Computed values

rhombohedral CoPd$_2$Ni (R3m)
functional: PET-OMat-S (machine-learned potential)
volume of the unit cell (hexagonal axes): 319.2 Å³
number of atoms in the cell: 24

tetragonal Ba$_2$ZrPbO$_6$ (P4/mmm)
functional: DFT-LDA
volume of the unit cell (10 atoms): 148.2 Å³

rhombohedral GaPbS (R$\bar{3}$m)
functional: rev-vdW-DF2
volume of the unit cell (hexagonal axes, 18 atoms): 460.7 Å³

rhombohedral ordered In$_{0.25}$Al$_{0.75}$Sb (R3m)
functional: rSCAN
volume of the unit cell (hexagonal axes): 741.3 Å³
number of atoms in the cell: 24

monoclinic TiAlRu$_2$ (C2/m)
functional: GGA-PBEsol
volume of the unit cell: 109.0 Å³
number of atoms in the cell: 8

rhombohedral In$_3$Al$_2$As$_5$ (R3m)
functional: r²SCAN50
volume of the unit cell (hexagonal axes): 760.1 Å³
number of formula units Z: 3

GaBSb2 (P-4m2)
functional: optB88-vdW
volume of the unit cell: 96.83 Å³
number of atoms in the cell: 4

tetragonal Fe$_4$Al$_3$ (I4/mmm)
functional: HSE
volume of the unit cell (Z = 2): 186.8 Å³